Compound & Symmetry & Functional & Result \\
\hline
Hg₂AgBS₄ & Pmn2₁ & r2SCAN meta-GGA & electron effective mass along c 0.13 m₀; electron effective mass along [100] 0.16 m₀; b-axis electron effective mass 0.18 m₀ \\
Pb₃Sb₂Te₂S₄ & R3̄m & r²SCAN+rVV10 & effective mass of electrons in the (001) plane 0.14 m₀; electron effective mass along c 0.18 m₀ \\
CuC₄NH₃I & P1̄ & r²SCAN+rVV10 & electron m* at 5° relative to [11̄1̄] 1.8 m₀; electron effective mass at 19° from the normal to the bc plane 7.0 m₀; electron m* at 4° relative to [011̄] 18 m₀ \\
GaInCdTe₂Se₂ & C2 & r²SCAN+rVV10 & me* at 18° from the ab-plane normal 0.14 m₀; me* (18° from [100]) 0.15 m₀; b-axis electron effective mass 0.25 m₀ \\
SrBaCl₄ & R3̄m & r²SCAN+rVV10 & effective mass of electrons in the (001) plane 0.97 m₀; electron effective mass along c 0.92 m₀ \\
CrCo₂RbCl₈ & R3̄ & r²SCAN+U+rVV10 & effective mass of electrons in the (001) plane 19 m₀ \\
AuO & P2₁/c & r2SCAN meta-GGA & electron m* at 4° relative to [101̄] 0.42 m₀; effective mass of electrons in the [101] direction 1.4 m₀; b-axis electron effective mass 3.9 m₀ \\
CsNa2LiCl4 & Cmcm & r²SCAN+rVV10 & electron effective mass along [100] 0.42 m₀; electron effective mass along c 0.45 m₀; b-axis electron effective mass 0.45 m₀ \\
MoBr₆ & R3̄ & r²SCAN+rVV10 & effective mass of electrons in the (001) plane 0.76 m₀; electron effective mass along c 1.1 m₀ \\
C₁₀H₂₄BrN₂NaO₅ & C2 & r²SCAN+rVV10 & electron effective mass along [100] 3.2 m₀; b-axis electron effective mass 6.3 m₀; electron effective mass perpendicular to the ab plane 17 m₀ \\
silicon nitride imide & Cmc2₁ & r2SCAN meta-GGA & electron effective mass along c 0.45 m₀; b-axis electron effective mass 0.48 m₀; electron effective mass along [100] 0.50 m₀ \\
Mg₃SrSiN₄ & I4₁/a & r2SCAN meta-GGA & effective mass of electrons in the (001) plane 0.34 m₀; electron effective mass along c 0.37 m₀ \\
Co₂Ba₃O₈ & R3̄m & r²SCAN+U & effective mass of electrons in the (001) plane 2.2 m₀; electron effective mass along c 5.4 m₀ \\
CeBaLiTe₃ & Cmcm & r²SCAN+rVV10 & electron effective mass along [100] 0.46 m₀; b-axis electron effective mass 0.61 m₀; electron effective mass along c 1.1 m₀ \\
Ge₃SiTe₄ & Pmn2₁ & r²SCAN+rVV10 & b-axis electron effective mass 0.078 m₀; electron effective mass along [100] 0.078 m₀; electron effective mass along c 0.76 m₀ \\
InGeF3 & Cm & r²SCAN+rVV10 & b-axis electron effective mass 0.75 m₀; electron m* at 10° relative to [101] 0.85 m₀; electron m* at 23° relative to [101̄] 1.4 m₀ \\
K4Tb3TmSe8 & R-3m & r²SCAN+rVV10 & effective mass of electrons in the (001) plane 0.51 m₀; electron effective mass along c 0.76 m₀ \\
RbKMg2Bi2 & P4mm & r²SCAN+rVV10 & effective mass of electrons in the (001) plane 0.099 m₀; electron effective mass along c 0.12 m₀ \\
SrTa2O6 & Pnma & r2SCAN meta-GGA & b-axis electron effective mass 0.62 m₀; electron effective mass along [100] 1.3 m₀; electron effective mass along c 4.7 m₀ \\
Sr₃GeS₄ & Pmn2₁ & r²SCAN+rVV10 & b-axis electron effective mass 0.26 m₀; electron effective mass along c 0.27 m₀ \\
CsTl2Br2Cl & I4/mmm & r²SCAN+rVV10 & effective mass of electrons in the (001) plane 0.37 m₀; electron effective mass along c 12 m₀ \\
C₁₄H₁₉N₂O₂ & Cc & r²SCAN+rVV10 & effective electron mass at 4° to the c direction 15 m₀; b-axis electron effective mass 22 m₀; electron effective mass at 4° from the normal to the bc plane 47 m₀ \\
Cs2Li2PaS4 & C2/m & r²SCAN+rVV10 & effective electron mass at 2° to the c direction 2.0 m₀; b-axis electron effective mass 5.9 m₀; electron effective mass at 2° from the normal to the bc plane 40 m₀ \\
WNa₂CsBr₈ & P1̄ & r²SCAN+U+rVV10 & electron effective mass at 4° from the normal to the bc plane 1.2 m₀; me* at 18° from the ab-plane normal 4.0 m₀; effective mass of electrons at an angle of 17° to the crystallographic b axis 35 m₀ \\